infinite-layer NiLaO2 | DFT (PBEsol) | vt (polycrystal): 3.180 km/s | ΘD (elastic): 454.2 K